{"compound": "InSe3", "space_group": "P1", "method": "r²SCAN + SOC", "remark": "The undoped crystal's own electrons and holes change the coefficient by 10 μV/K or more up to 10¹⁹ per cm³ at 900 K, and the second set's often at heavier doping and lower temperature too. Those values, of which some even have their sign reversed, hang on the gap, and on giving electrons and holes the same relaxation time. r2SCAN usually makes a gap too narrow. HSE06 gives these bands a gap of 1.40 eV", "600 K thermoelectric power (TEP) without doping [μV K⁻¹]": -470, "900 K thermoelectric power (TEP) without doping [μV K⁻¹]": -326}
{"compound": "Ag3VSeS3", "space_group": "R3m", "method": "r²SCAN + SOC", "remark": "The undoped crystal's own electrons and holes change the coefficient by 10 μV/K or more up to 10¹⁸ per cm³ at 600 K and up to 10¹⁹ at 900 K, and the second set's often at heavier doping and lower temperature too. Those values hang on the gap, and on giving electrons and holes the same relaxation time. r2SCAN usually makes a gap too narrow. HSE06 gives these bands a gap of 1.67 eV", "600 K thermoelectric power (TEP) without doping [μV K⁻¹]": 601, "900 K thermoelectric power (TEP) without doping [μV K⁻¹]": 440}
{"compound": "chalcopyrite MgSnAs2", "method": "HSE06 + SOC", "900 K thermoelectric power (TEP) without doping [μV K⁻¹]": -470}
{"compound": "SrInAs", "space_group": "Pnma", "method": "r²SCAN + SOC", "remark": "The undoped crystal's own electrons and holes change the coefficient by 10 μV/K or more up to 10²⁰ per cm³ at 300 K, up to 10²⁰ at 600 K and up to 10²⁰ at 900 K, and the second set's often at heavier doping and lower temperature too. Those values, of which some even have their sign reversed, hang on the overlap, and on giving electrons and holes the same relaxation time. r2SCAN can close a real gap. HSE06 gives these bands no gap", "300 K thermoelectric power (TEP) without doping [μV K⁻¹]": -10, "600 K thermoelectric power (TEP) without doping [μV K⁻¹]": -7, "900 K thermoelectric power (TEP) without doping [μV K⁻¹]": -3}
{"compound": "Ag2CdSiO4", "space_group": "I-4", "method": "HSE06 + SOC", "undoped a-axis Seebeck coefficient at 600 K [μV K⁻¹]": -514, "undoped a-axis Seebeck coefficient at 900 K [μV K⁻¹]": -391, "c-axis Seebeck coefficient α_c (undoped, T = 600 K) [μV K⁻¹]": -850, "c-axis Seebeck coefficient α_c (undoped, T = 900 K) [μV K⁻¹]": -607}
{"compound": "Be2Sn2As3P", "space_group": "C2", "method": "r²SCAN + SOC", "remark": "The undoped crystal's own electrons and holes change the coefficient by 10 μV/K or more up to 10¹⁸ per cm³ at 900 K, and the second set's often at heavier doping and lower temperature too. Those values hang on the gap, and on giving electrons and holes the same relaxation time. r2SCAN usually makes a gap too narrow. HSE06 gives these bands a gap of 1.26 eV", "600 K thermoelectric power (TEP) without doping [μV K⁻¹]": -17, "900 K thermoelectric power (TEP) without doping [μV K⁻¹]": -1}
{"compound": "Hg2ZnSe3", "space_group": "Cc", "method": "r²SCAN + SOC", "remark": "The undoped crystal's own electrons and holes change the coefficient by 10 μV/K or more up to 10¹⁹ per cm³ at 300 K, up to 10²⁰ at 600 K and up to 10²⁰ at 900 K, and the second set's often at heavier doping and lower temperature too. Those values, of which some even have their sign reversed, hang on the gap, and on giving electrons and holes the same relaxation time. r2SCAN usually makes a gap too narrow. HSE06 gives these bands a gap of 0.47 eV", "Seebeck coefficient S of the undoped material in its most conductive direction at 300 K [μV K⁻¹]": -71, "Seebeck coefficient S of the undoped material in its most conductive direction at 600 K [μV K⁻¹]": -70, "Seebeck coefficient S of the undoped material in its most conductive direction at 900 K [μV K⁻¹]": -67, "intrinsic thermopower along the second most conductive direction at 300 K [μV K⁻¹]": -72, "intrinsic thermopower along the second most conductive direction at 600 K [μV K⁻¹]": -81, "intrinsic thermopower along the second most conductive direction at 900 K [μV K⁻¹]": -79}
{"compound": "NaInSe2", "space_group": "R-3m", "method": "HSE06 + SOC", "undoped a-axis Seebeck coefficient at 900 K [μV K⁻¹]": -417, "c-axis Seebeck coefficient α_c (undoped, T = 900 K) [μV K⁻¹]": -930}